r²SCAN gives Ba2TmReO6 (Fm-3m) an average net Bader charge per Ba atom of 1.58 e, an average net Bader charge per Tm atom of 2.15 e, an average net Bader charge per Re atom of 2.56 e and an average net Bader charge per O atom of -1.31 e. GGA-PBEsol gives N2 Rb1 Ta1 (R3̄m, #166) a CBM effective mass of 0.43 m_0. r²SCAN predicts that Ga1 Sn1 Zn11 (C2/m, #12) has an absorptive part of the interband relative permittivity at 3 eV of 7.2 and an absorptive part of the interband relative permittivity at 5 eV of 1.5. r²SCAN gives Co4 Mn3 Ti1 (Im3̄m, #229) a shear modulus of elasticity of 106 GPa, a tensile modulus of 268 GPa, a lateral contraction ratio ν of 0.26, a density ρ of 7.77 g/cm^3, a bulk modulus of 187 GPa and a universal anisotropy index A^U of 0.24. r²SCAN predicts that Co1 Rh2 Sc6 (Fmmm, #69) has an ωp of 2.56 eV, a r.m.s. Fermi speed of 2.73 ×10⁵ m/s, a ρλ of 23.0 ×10⁻¹⁶ Ω m², a lowest Drude plasma frequency of 2.37 eV, a maximum plasma frequency of 2.81 eV and a ρλ along the most favorable axis of 21.2 ×10⁻¹⁶ Ω m². r²SCAN gives Be1 Se5 Zn4 (I4̄, #82) a CBM effective mass of 0.15 m_0. r²SCAN gives Cu1 Ge2 La2 Pd1 (P6̄m2, #187) a CIE 1976 lightness of 67, a CIELAB a* (+ red, − green) of 15, a b* (CIELAB color) of 0.00 and a CIE 1976 a,b chroma of 15. r²SCAN predicts that Fe1 Pd1 Pt2 (P4/mmm, #123) (-1.5% strain applied along the [110] axis) has a calculated bandgap energy of 0.00 eV. r²SCAN predicts that a (100) slab of Ca1 Ga4 O7 (C2/c, #15) (terminated by half a layer of CaO over 2 O) has a bulk CBM minus lowest unoccupied surface-state energy of 0.11 eV and a mean of the two principal surface stresses (tension positive) of -0.7 N/m. r²SCAN gives Ni1 Pt2 (I4/mmm, #139) a σ_abs/V for a small spherical nanoparticle in water at λ = 400–700 nm of 13 μm²/μm³ and a σ_abs/V for a small spherical nanoparticle in water at λ = 700–1350 nm of 2.9 μm²/μm³. r2SCAN+rVV10 gives Ag2 Ge1 Hg1 Se3 Te1 (Cm, #8) a bulk elastic modulus of 38 GPa. r²SCAN gives a (001) slab of Al4 Co1 Fe3 (P4/mmm, #123) (terminated by Al over Fe, Al, Fe, Al and Co) a workfunction of 4.36 eV. GGA-PBEsol gives As1 C2 P1 Ti4 (P6̄m2, #187) a DOS within ~0.2 eV of EF of 0.578 states/eV per atom, a G_Hill of 86.71 GPa, a polycrystalline Young's modulus (Hill) of 225.7 GPa, a C11 of 248.8 GPa, a C12 of 160.3 GPa and a C13 of 141.0 GPa. r²SCAN predicts that Au4 Cu1 Sc1 Zn2 (R3̄m, #166) has a zz component of the Sc electric-field-gradient tensor in its principal axis system of -0.32 ×10²¹ V/m², a η of the EFG at Sc of 0.00, a Sc quadrupolar coupling magnitude of 1.71 MHz, a highest NQR transition frequency for Sc of 0.366 MHz, a zz component of the Cu electric-field-gradient tensor in its principal axis system of 0.52 ×10²¹ V/m² and a η of the EFG at Cu of 0.00. HSE predicts that Ag1 Hg1 I2 (P1̄, #2) has a calculated direct gap Eg^dir of 2.86 eV, a bandgap calculated with spin–orbit coupling (SOC) of 2.30 eV and a calculated lowest direct energy gap with spin–orbit effects of 2.68 eV. HSE06+SOC predicts that CB electrons in ammonium lanthanum sulfate (P2₁/m, #11) has a Seebeck coefficient α for a doping density of 1e+18/cm³ at 600 K of -750 μV/K and a Seebeck coefficient α for a doping density of 1e+19/cm³ at 600 K of -552 μV/K. MS-PBEl gives In1 La6 Se8 (Fm3̄m, #225) a ΔEf of -1.81 eV atom⁻¹. MS0 predicts that Ag2 Al1 Co4 Sn1 (P4/mmm, #123) (1:1 superlattice) has a calculated bandgap energy of 0.00 eV. r²SCAN predicts that Bi2 Ca1 O1 Ti2 (P4/mmm, #123) has a magnetic moment of 0.00 μB per atom. r²SCAN gives Mg3Cu2Ga3 (Cmcm) a zz component of the Cu electric-field-gradient tensor in its principal axis system of 2.23 ×10²¹ V/m², a η of the EFG at Cu of 0.29, a Cu quadrupolar coupling magnitude of 11.9 MHz and a highest NQR transition frequency for Cu of 6.02 MHz. r²SCAN predicts that Ge2 Li1 N3 (Cmc2₁, #36) (600 K) has a κL of 23 W m-1 K-1, an isotopically pure lattice thermal conductivity of 24 W m-1 K-1, a κL at 100 nm grain size of 13 W m-1 K-1, a lattice component of thermal diffusivity of 6.9 mm²/s, a volumetric specific heat at constant volume of 3.33 MJ/(m³ K) and a heat-capacity-weighted anharmonic linewidth (% of frequency) of 1.3. r²SCAN gives B3 Co10 Ru1 (Fm3̄m, #225) a bulk elastic modulus of 238 GPa. r2SCAN+U+rVV10 shifted to the HSE06 gap gives Cl8 Mn1 Rb3 Tl3 (R3̄m, #166) a n⊥c (λ = 589 nm) of 1.77 and a refractive index along the c axis at 589 nm of 1.80. r²SCAN predicts that Nb4 O9 Sr2 Ta1 (P4/mmm, #123) has a root-mean-square Fermi speed ⟨v_F²⟩^(1/2) of 5.76 10⁵ m/s, an ωp (E ∥ a) of 3.66 eV, a b-axis plasma frequency of 3.66 eV and an intraband plasma frequency for c-axis polarisation of 0.91 eV.